DFT results

* AcCaTlCl₆ (space group P3̄1c, no. 163): r2SCAN+rVV10 unit cell volume (18 atoms) 602.1 Å³
* beta-carborundum: LAK unit cell volume 83.27 Å³, number of formula units Z 4
* Bi₂Pb₃Te₆ (space group R3̄m, no. 166): r2SCAN+rVV10 unit cell volume (hexagonal axes, 33 atoms) 1140 Å³
* BiSbS₃ (space group R3m, no. 160): PET-OMat-S+D3(BJ) (machine-learned potential) unit cell volume (hexagonal axes, 15 atoms) 370.1 Å³
* Cu₄BiO₃ (space group P1̄, no. 2): r2SCAN+rVV10 unit cell volume (16 atoms) 219.4 Å³, volume per atom 13.71 Å³
* Ti₇Si₃ (space group Fmmm, no. 69): r2SCAN meta-GGA unit cell volume (240 atoms) 3768 Å³
* Nb5Ru (space group P4/mmm): DFT (PBEsol) unit cell volume 100.3 Å³, number of formula units Z 1, volume per atom 16.71 Å³
* RhInF₆ (space group C2/m, no. 12): HSE06+D3 unit cell volume (16 atoms) 217.4 Å³
* Ru₆Sc₂B (space group Fm3̄m, no. 225): r2SCAN meta-GGA unit cell volume 511.4 Å³, number of atoms in the cell 36
* Ni₃Fe (space group Fm3̄m, no. 225): DFT (PBEsol) unit cell volume (Z = 4) 170.9 Å³
* AgScS₂ (space group C2, no. 5): r2SCAN meta-GGA unit cell volume (Z = 2) 158.4 Å³, volume per atom 19.80 Å³
* Al₂GaLa₂As (space group Imm2, no. 44): MACE-MPA-0 (machine-learned potential) unit cell volume 282.1 Å³, number of atoms in the cell 12
* HfYOF₅ (space group Pmc2₁, no. 26): r2SCAN meta-GGA unit cell volume 187.4 Å³, number of formula units Z 2, volume per atom 11.71 Å³
* Cu2MgSiS4 (space group Pmn21): HSE06 hybrid DFT unit cell volume 303.7 Å³, number of formula units Z 2, volume per atom 18.98 Å³
* MnReV (space group I4mm, no. 107): r2SCAN meta-GGA unit cell volume (Z = 2) 81.84 Å³
* Ge₅Si (space group P3m1, no. 156): DFT (PBE) unit cell volume (6 atoms) 139.7 Å³
* VCa₂O₄ (space group I4/mmm, no. 139): r2SCAN meta-GGA unit cell volume (14 atoms) 165.6 Å³
* β-K2SO4-type dibarium silicate: r2SCAN+rVV10 unit cell volume 440.4 Å³, number of formula units Z 4
* Cs4CdU3O12 (space group Im-3m): r2SCAN meta-GGA unit cell volume 678.8 Å³, number of atoms in the cell 40
* OsLuSi (space group Pnma, no. 62): r2SCAN meta-GGA unit cell volume 204.7 Å³, number of formula units Z 4
* PbZn₂Ba₂ (space group C2/c, no. 15): PET-OMAD-S (machine-learned potential) unit cell volume (Z = 4) 604.3 Å³
* GeO2 (space group I-4m2): DFT (PBE) unit cell volume 421.9 Å³, number of formula units Z 8, volume per atom 17.58 Å³
* Zr₂PbBaO₆ (space group P4/mmm, no. 123): DFT (PBE) unit cell volume 149.6 Å³, number of atoms in the cell 10
* D023 HfAl3 (space group I4/mmm): vdW-DF2 unit cell volume (Z = 4) 283.8 Å³